First-principles data

BaPo [Fm-3m] by PBEsol, with HSE06's band energies -> percentage of hole resistivity due to acoustic phonon scattering (rounded to the nearest 5%) 0.00 %, hole transport relaxation time τh 16 fs, hole mobility along the highest-mobility axis (full matrix elements) 71 cm²/Vs, magnitude of the Seebeck coefficient at a hole concentration of 10¹⁸ cm⁻³ in that model 420 uV/K, HSE06 valence-band density-of-states mass 0.59 m0, weighted hole mobility μ(m*_DOS/me)^(3/2) 32 cm²/Vs